When tetragonal Ba1 N4 Sn2 Sr1 (I-4, tetragonal) is calculated with rSCAN, the unit cell volume is 285.2 Å³ and the number of formula units Z is 2.
We ran rVV10 on TaZr2Se6 (P-3m1) and found that its cell volume V is 223.9 Å³ and its number of atoms in the cell is 9.
When cubic platinum (Fm-3m, cubic) is calculated with DFT-LDA, the cell volume V (4 atoms) is 58.87 Å³ and the volume per atom is 14.72 Å³.
When hexagonal B1 Nb2 Sb1 (P6₃/mmc, hexagonal) is calculated with DFT (r2SCAN), the unit cell volume is 132.0 Å³ and the number of atoms in the cell is 8.
When GaTlSe2 (R-3m) is calculated with DFT (PBEsol), the volume of the conventional unit cell (hexagonal axes, 12 atoms) is 282.6 Å³.
When orthorhombic Al2 Si1 (Imma, orthorhombic) is calculated with DFT (r2SCAN), the cell volume (Z = 24) is 1256 Å³.
We ran DFT (PBEsol) on monoclinic Ba1 O12 Sb4 Sr1 (P2/m, monoclinic) and found that its volume of the conventional unit cell is 272.3 Å³, its number of formula units Z is 1 and its volume per atom is 15.13 Å³.
When cubic Co4 Rh1 Ta1 (F-43m, cubic) is calculated with DFT (PBEsol), the unit cell volume is 285.8 Å³, the number of atoms in the cell is 24 and the volume per atom is 11.91 Å³.
We ran PET-OMAD-S (machine-learned potential) on tetragonal As1 B2 In2 P3 (P-4m2, tetragonal) and found that its unit cell volume is 143.8 Å³, its number of formula units Z is 1 and its volume per atom is 17.97 Å³.
When tetragonal Hf1 Sn1 Te4 (I-4, tetragonal) is calculated with CHGNet 0.3.0 (machine-learned potential), the unit-cell volume is 499.8 Å³ and the number of formula units Z is 2.
We ran DFT (r2SCAN) on cubic Al1 Mg1 Rh1 Ti1 (F-43m, cubic) and found that its unit cell volume (16 atoms) is 241.4 Å³ and its volume per atom is 15.09 Å³.
We ran r²SCAN+D3(BJ) on Al2InGaTe2SeS (Cm) and found that its unit-cell volume (16 atoms) is 462.0 Å³.
When monoclinic Cs1 S2 Sb1 (P2₁/c, monoclinic) is calculated with PBE0, the conventional cell volume is 552.0 Å³ and the number of atoms in the cell is 16.
We ran DFT (r2SCAN) on tetragonal Cu2 P1 Ti1 (I4₁/amd, tetragonal) and found that its unit-cell volume (Z = 8) is 406.7 Å³.
We ran PET-OMat-S (machine-learned potential) on orthorhombic Au7 Pt3 (Amm2, orthorhombic) and found that its volume of the unit cell is 343.1 Å³ and its number of formula units Z is 2.
When Zn3TeO6 (C2/c) is calculated with DFT (r2SCAN), the cell volume (Z = 12) is 1361 Å³ and the volume per atom is 11.34 Å³.